First-principles data

According to r2SCAN, La6RhGe2S14 [P1] has an EFG Vzz (Rh) of -4.10 ×10²¹ V/m² and an EFG asymmetry (Rh) of 0.34.
At the r2SCAN level, SnNa2TeO6 [P-31c, #163] shows a pressure coefficient of the band gap dE_g/dP of 58.3 meV/GPa, a calculated band gap volume deformation potential of -3.54 eV, a calculated slope of the minimum direct gap vs. ln(V/V0) of -3.49 eV and a bulk modulus B of 60.8 GPa.
At the r2SCAN level, SmPdSb2 [P4/nmm] shows an EFG Vzz (Pd) of 3.08 ×10²¹ V/m², an EFG asymmetry (Pd) of 0.00, a Pd quadrupolar coupling constant CQ (absolute value) of 49.1 MHz and a maximum palladium nuclear quadrupole resonance (NQR) frequency of 14.7 MHz.
At the r2SCAN level, Sn3IrRh4Sr2 [P-4m2, #115] shows an imaginary part of the interband dielectric function at 3 eV of 11 and an imaginary part of the interband dielectric function at 5 eV of 5.1.